Simulation summary

crystal & symmetry & functional & remark & result \\
\hline
Hf$_3$AlC$_2$ & C2/m & DFT-r2SCAN & - & magnetic moment per formula unit 0.00 μB \\
K2Pb(SO4)2 & R-3m & DFT-r2SCAN & - & net moment 0.00 μB/formula unit \\
ErOF & Cmme & WC & - & magnetic moment per formula unit 0.00 μB \\
Sr2Ni & C2/m & r2SCAN+rVV10 & - & total spin moment per formula unit 0.00 μB \\
Cs$_2$HfSe$_2$S & C222$_1$ & r2SCAN+rVV10 & - & net magnetic moment 0.00 μB per formula unit \\
α-MnMoO4-type chromium vanadate & - & r2SCAN+U & - & magnetic moment per formula unit 0.00 μB \\
beta-zirconium monosilicide & - & DFT-r2SCAN & - & magnetic moment 0.00 μB per formula unit \\
Li$_2$Fe$_2$MoO$_5$ & P$\bar{1}$ & r2SCAN+U & - & magnetic moment 9.0 μB per formula unit \\
YZnFeO$_4$ & R3m & DFT-r2SCAN & another spin order may be lower & net magnetic moment 4.90 μB per formula unit \\
NaTi$_2$VO$_6$ & Cmcm & r2SCAN+rVV10 & - & total magnetic moment per formula unit 0.00 μB \\
Sc6InHf2As3S9 & P-3m1 & DFT-r2SCAN & - & total magnetic moment per formula unit 0.00 μB \\
Y$_2$FeCo$_3$ & P6$_3$/mmc & LDA+SOC & - & total magnetic moment 3.27 μB per formula unit \\